DFT results

formula, space group, functional, result
Ca3Ag3P2As, #174, PET-OMat-S (machine-learned potential), conventional cell volume 186.7 Å³; number of formula units Z 1
Cu2CdSiSe4, #121, GGA-PBEsol, conventional cell volume (16 atoms) 350.6 Å³
Ca4Po3Te, #221, r²SCAN, conventional cell volume (Z = 1) 274.6 Å³
wurtz-stannite CZSiS, -, r²SCAN+D3, conventional cell volume (16 atoms) 281.8 Å³
cubic trisodium antimonide, -, PBE+D3(BJ), conventional cell volume 403.3 Å³; number of atoms in the cell 16
Cd4Br3Cl5, #6, HSE06+D3(BJ), conventional cell volume (12 atoms) 309.5 Å³; volume per atom 25.79 Å³
Cu5AgP, #123, SOGGA, conventional cell volume (Z = 1) 89.62 Å³
InGa2Sb3, P63mc, PET-OMAD-S (machine-learned potential), conventional cell volume (12 atoms) 366.1 Å³
YSeCl7, R3, r²SCAN+D4, conventional cell volume (hexagonal axes) 770.9 Å³; number of formula units Z 3; volume per atom 28.55 Å³
YScCu2Si2, Imm2, r²SCAN+D3(BJ), conventional cell volume 407.7 Å³; number of formula units Z 4; volume per atom 16.99 Å³
CaZr2TeO8, #65, MACE-MPA-0 (machine-learned potential), conventional cell volume 320.1 Å³; number of formula units Z 2
Mo2C, P-31m, LAK, conventional cell volume (9 atoms) 115.2 Å³; volume per atom 12.80 Å³
InRuGa, #63, PET-OMat-S (machine-learned potential), conventional cell volume (12 atoms) 206.2 Å³
ZrWN2, P-6, r²SCAN, conventional cell volume 141.2 Å³; number of atoms in the cell 12
Pd4Pt2Si3, #38, GGA-PBE, conventional cell volume 264.0 Å³; number of atoms in the cell 18; volume per atom 14.67 Å³
LiMgAs, #216, PET-OMat-S (machine-learned potential), conventional cell volume (Z = 4) 239.1 Å³
Li2ScRhO4, #10, GGA-PBEsol, conventional cell volume (8 atoms) 75.70 Å³; volume per atom 9.462 Å³
B2 HfRu, -, DFT-LDA, conventional cell volume 32.20 Å³; number of formula units Z 1
calcite lutetium orthoborate, -, r²SCAN+U, conventional cell volume (hexagonal axes) 337.8 Å³; number of atoms in the cell 30; volume per atom 11.26 Å³
GeSi3C, #160, GGA-PBE, "conventional cell volume (hexagonal axes, 30 atoms) 509.1 Å³; volume per atom 16.97 Å³"
La2AsSe, #15, BEEF-vdW, conventional cell volume 942.9 Å³; number of atoms in the cell 32
AgMnTeO6, #163, r²SCAN, conventional cell volume 211.1 Å³; number of formula units Z 2
Rb2SrBr4, #5, r²SCAN, conventional cell volume 998.2 Å³; number of atoms in the cell 28
Ca3Sn, P63/mmc, GGA-PBEsol, conventional cell volume 240.9 Å³; number of atoms in the cell 8